{"compound": "InAlO3", "space_group": "R3m", "method": "LDA", "cell volume (hexagonal axes) [Å³]": 159.0, "number of formula units Z": 3, "volume per atom [Å³]": 10.60}
{"compound": "AlHfIn2", "space_group": "I-4m2", "method": "PBEsol", "cell volume (Z = 2) [Å³]": 160.3}